DFT results

PBEsol+DMFT at 600 K, paramagnetic gives cubic perovskite potassium nickel trifluoride (double counting: following, kelvin: 600) a paramagnet's gap by DMFT of 7.2 eV, a paramagnet's largest lasting local moment along one axis by DMFT of 1.9 μB and a largest instantaneous local moment along one axis by DMFT of 1.95 μB. Experiment gives KNiF3 (cubic perovskite, Pm-3m) a band gap of 6.2 eV (approximate value).